| formula | space group | functional | result |
|---|---|---|---|
| tetragonal Sc7InN8 | No. 123 | HSE06 | cell volume 183.5 Å³; number of formula units Z 1; volume per atom 11.47 Å³ |
| tetragonal LiAgB2Te4 | No. 82 | PBEsol | cell volume V (Z = 2) 369.1 Å³; volume per atom 23.07 Å³ |
| orthorhombic YRhZn | No. 62 | r2SCAN+rVV10 | volume of the conventional unit cell 221.4 Å³; number of atoms in the cell 12; volume per atom 18.45 Å³ |
| Na5AmO4 | Immm | r²SCAN | cell volume V (Z = 2) 297.6 Å³ |
| antifluorite Na2S | Fm-3m | r²SCAN | unit cell volume (12 atoms) 275.9 Å³ |
| B2 YRh | No. 221 | PET-MAD (a learned potential that was trained on r2SCAN), at its own relaxed structure and not DFT's | cell volume V 39.86 Å³; number of atoms in the cell 2; volume per atom 19.93 Å³ |
| tetragonal Sr2InVO6 | No. 123 | PET-OMAD-S (machine-learned potential) | unit cell volume 127.4 Å³; number of atoms in the cell 10 |
| Sr2P | R-3m | r²SCAN | conventional cell volume (hexagonal axes) 374.0 Å³; number of formula units Z 3 |
| rhombohedral Ba2BiBr | No. 166 | SevenNet-l3i5 (machine-learned potential) | volume of the unit cell (hexagonal axes) 508.5 Å³; number of atoms in the cell 12; volume per atom 42.37 Å³ |
| tetragonal SnCdSeTe | No. 99 | LDA | unit cell volume 104.4 Å³; number of atoms in the cell 4 |
| Ca18Ga17SbSe18S27 | P3m1 | vdW-DF-cx | volume of the unit cell 1957 Å³; number of formula units Z 1 |
| hexagonal In2SeS | No. 186 | PBE+D3(BJ) | unit cell volume 221.3 Å³; number of formula units Z 2 |
| tetragonal GaAu | No. 129 | PBEsol | unit cell volume (4 atoms) 68.06 Å³; volume per atom 17.02 Å³ |
| cubic Sr2PbZrO6 | No. 225 | PBEsol | cell volume V 582.4 Å³; number of formula units Z 4; volume per atom 14.56 Å³ |
| Au2Cu2Sn | P4/mbm | r²SCAN | unit cell volume 164.2 Å³; number of atoms in the cell 10 |
| monoclinic ordered SnSe1.25S0.75 | No. 8 | PET-OMat-S+D3(BJ) (machine-learned potential) | unit-cell volume 600.1 Å³; number of atoms in the cell 24; volume per atom 25.01 Å³ |
| RbHf2N3 | I4/mmm | HSE06 | cell volume (12 atoms) 187.2 Å³ |
| monoclinic strontium aluminate | - | r²SCAN | cell volume V (Z = 4) 383.4 Å³; volume per atom 13.69 Å³ |
| monoclinic CsS2O4 | No. 14 | r²SCAN | cell volume (56 atoms) 1144 Å³ |
| orthorhombic La2HgPbSi2 | No. 44 | PBEsol | unit cell volume 302.7 Å³; number of atoms in the cell 12; volume per atom 25.22 Å³ |
| cubic KNaO | No. 216 | r²SCAN | cell volume V 217.2 Å³; number of formula units Z 4; volume per atom 18.10 Å³ |
| spinel ZnCr2Se4 | - | r2SCANh | volume of the conventional unit cell 1169 Å³; number of atoms in the cell 56 |
| monoclinic Fe2PtNi6 | No. 12 | PBEsol | unit cell volume 201.0 Å³; number of formula units Z 2 |
| Hf5Zn3 | P4/mmm | PBEsol | conventional cell volume (Z = 1) 148.9 Å³; volume per atom 18.61 Å³ |
| Na2BO2(OH) | Pnma | r²SCAN | conventional cell volume 291.8 Å³; number of formula units Z 4; volume per atom 10.42 Å³ |
| tetragonal Li2MgCdP2 | No. 115 | PET-MAD-S 1.6+D3(BJ) (machine-learned potential) | volume of the conventional unit cell 107.7 Å³; number of formula units Z 1 |
| orthorhombic PaMn2P2 | No. 62 | r²SCAN | conventional cell volume (Z = 4) 332.0 Å³; volume per atom 16.60 Å³ |
| CdI2-type zirconium ditelluride | - | HSE06+D3(BJ) | conventional cell volume 83.19 Å³; number of formula units Z 1; volume per atom 27.73 Å³ |
| CaMgSi | Pnma | BEEF-vdW | unit cell volume (Z = 4) 275.6 Å³ |
| Ag3ICl4 | C2/m | r2SCAN+D4 | conventional cell volume (Z = 2) 383.8 Å³ |
| tetragonal Mg6Rh2Ag | No. 136 | r²SCAN | cell volume (18 atoms) 311.9 Å³; volume per atom 17.33 Å³ |
| AlRuNi2C | P4/mmm | PET-OMat-S (machine-learned potential) | unit cell volume 57.12 Å³; number of formula units Z 1 |